DFT results

r²SCAN with HSE06 band edges predicts that C_{N} in MgGa2SiN4 [I-42m, No. 121] has an unpaired electron number in the q = +2 state of 1, an unpaired electron number in the q = +1 state of 0.00, an unpaired electron number in the q = 0 state of 1 and an unpaired electron number in the q = -1 state of 0.00.
r²SCAN-L gives Pd3Ir [P6_3/mmc, No. 194] a near-Fermi-level density of states (DOS, window half-width ≈ 0.2 eV) of 1.843 states/eV per atom.
r²SCAN with HSE06 band edges predicts that C_{N} in BaSi7N10 [Pc, No. 7] (Wyck. 2a, frac. coords. 0.46 0.46 0.15) (remark: further charges may be stable) has a PL band width W(300 K) for electron capture by the 0 state of 0.70 eV.
r2SCAN gives TaNbCrMn [F-43m] an on-site magnetic moment m_Ta of -0.22 Bohr magnetons, an on-site magnetic moment m_Nb of -0.27 Bohr magnetons, an on-site magnetic moment m_Cr of 0.70 Bohr magnetons and an on-site magnetic moment m_Mn of 0.67 Bohr magnetons.
Stillinger-Weber (force field) predicts that Hg4SSeTe2 [Amm2, No. 38] has a lowest Γ-point phonon frequency excluding acoustic modes (imaginary reported as negative) of 39.91 cm-1.
r2SCAN gives Ta7Nb2 [P-3m1, No. 164] a 5d orbital population per Ta atom (occupied states) of 4.0, an occupied Ta 5d band center relative to the Fermi level of -1.69 eV, a 4d orbital population per Nb atom (occupied states) of 4.3 and an occupied Nb 4d band center relative to the Fermi level of -1.71 eV.
r2SCAN predicts that K3La(PO4)2 [P2_1/m, No. 11] has an energy separation ΔE to the next valence band of 0.00 eV.
r²SCAN+U gives SrCu3Rh4O12 [Im-3] a mean Bader effective charge Q_B of Sr of 1.61 e, a mean Bader effective charge Q_B of Cu of 1.22 e, a mean Bader effective charge Q_B of Rh of 1.63 e and a mean Bader effective charge Q_B of O of -0.98 e.
r²SCAN+rVV10 predicts that a substitutionally disordered alloy of ZrxW1−xS2 (x = 0.952) [P-3m1, No. 164] has an atomic volume of 22.6 Å³/atom.
r²SCAN+U+rVV10 gives Ni(NO3)2·4H2O [P-1, No. 2] a C24 of 13.3 GPa, a C25 of -0.1 GPa, a C26 of 3.6 GPa, a C34 of 3.3 GPa, a C35 of 2.8 GPa and a C36 of 3.4 GPa.
r2SCAN predicts that ScMgZn17 [R3m, No. 160] has a L* value of 86, an a* value of -1, a yellowness (b*) of -3 and a chroma in the CIE L*a*b* colour space of 4.
r2SCAN gives the (01-12) surface of EuBN2 [R-3c] (ending in Eu over N) a work function Φ of 3.14 eV.
r²SCAN+U gives ZnNiO2 [R-3m, No. 166] a Ni–O nearest-neighbor distance of 2.10 angstrom and a Zn–O nearest-neighbor distance of 2.12 angstrom.
r2SCAN predicts that the Y4TiO4Se4(010) surface [C2/m, No. 12] (outermost layer Se (out of Y4TiO4Se4), subsurface Y4TiO4Se3 (out of Y4TiO4Se4) and Y4TiO4Se4, from the bulk band edges) has a conduction band minimum below the vacuum level of 5.11 eV.
LDA predicts that CaIr2O5 [Pnnm, No. 58] (compare: mixture) has a volume in the local-density approximation of 10.98 Å³/atom, an E_f (LDA) of -1.689 eV atom⁻¹ and a maximum local magnetic moment (LDA) of 0.00 Bohr magnetons.
r²SCAN+rVV10 predicts that Na2LiBiBr6 [R3] has a magnitude of C_Q(Bi) of 4.32 MHz and a highest-frequency Bi NQR line of 0.721 MHz.
r²SCAN and r²SCAN+rVV10 gives Ba2SnSe3F2 [Pnma, No. 62] a static dielectric constant of 10.1.
PBEsol predicts that Co4AgCu [Amm2] has a lowest Γ-point phonon frequency excluding acoustic modes (imaginary reported as negative) of 118.8 cm-1.
r2SCAN gives YS2 [P21/c] (at 600 K) a 50% thermal conductivity accumulation frequency at 100 nm grain size of 76 cm-1 and a 90% thermal conductivity accumulation frequency at 100 nm grain size of 178 cm-1.
r2SCAN predicts that FeSi3 [P2_1/m, No. 11] has an interband imaginary permittivity ε″ at 3 eV of 22 and an interband imaginary permittivity ε″ at 5 eV of 17.
r2SCAN gives BaPtSi [P2_13, No. 198] a superconducting T_c for a Coulomb pseudopotential of 0.10 of 0.00 K and a superconducting T_c for a Coulomb pseudopotential of 0.16 of 0.00 K.
r²SCAN+U gives MnFeTi(PO4)3 [R3c] (remark: without LO-TO splitting) a highest optical phonon frequency at Γ of 1233 cm-1.
r2SCAN predicts that Rb2NaNp3O12 [R-3m] has a m_e* (∥ ab) of 32 m_0.
PET-MAD-S 1.6 (machine-learned potential) gives AgMg2Ga [R3m, No. 160] a C44 of 26.46 GPa, a ν_H of 0.321, a longitudinal wave velocity of the polycrystalline aggregate of 4.131 km s⁻¹, a speed of sound (shear waves, polycrystal) of 2.123 km s⁻¹ and a θ_D^el of 266.1 K.